DFT results

compound, space group, system, theory, remark, electron effective mass m* [mₑ]
B6P5N, "P-62m, No. 189", -, GFN1-xTB (tight binding), -, 0.23
ordered KLiSe0.5Te0.5, "P4mm, No. 99", -, r2SCAN meta-GGA, -, 0.29
NaInSe2, I-42d, -, r2SCAN meta-GGA, -, 0.24
tetragonal perovskite KNbO3, -, +1.8% shear strain between [110] and [001], DFT (PBEsol), "doubtful: the cells may differ in a second way, such as a distortion that only some of them made, so their differences needn't come from the stated change", 0.48
Mn2Nb3VO12, "Pc, No. 7", -, r2SCAN+U, -, 9.80
Ba2AlTaO6, R-3m, -, r2SCAN meta-GGA, -, 1.00
Rb2LaInO4, "P2/m, No. 10", -, DFT-LDA, -, 0.30
C24H30F8N2O6, "P-1, No. 2", -, r2SCAN+rVV10, -, 4.80
Cu2ReCl6, R-3, -, r2SCAN+rVV10, -, 2.90
BaH2S8, P-1, -, r2SCAN+rVV10, -, 1.60
ordered AgCd0.5Zn1.5GaS4, "P1, No. 1", at 6 GPa, r2SCAN meta-GGA, -, 0.20
KZnP, "P-6m2, No. 187", -, r2SCAN+rVV10, -, 0.56
CdGa2HfO6, "P-3m1, No. 164", -, DFT (PBEsol), -, 0.29
C8H4Cl2N2, "C2/c, No. 15", at 1 GPa, HSE06+D3(BJ), -, 2.91
TlCdCrCl6, P312, -, DFT (PBEsol), -, 1.36
Pb2YTaO6, "C2/m, No. 12", -, r2SCAN meta-GGA, -, 0.36
CaAl2C2, "P-3m1, No. 164", -, r2SCAN meta-GGA, -, 0.40
N, "Cmcm, No. 63", -, HSE06+D3, doubtful, 2.25
KAgTe, "P-6m2, No. 187", -, vdW-DF3-opt2, doubtful: the gap is so narrow that the bands may be inverted, 0.06
Ba2CeAg2S5, "C2/m, No. 12", -, r2SCAN+rVV10, -, 17.00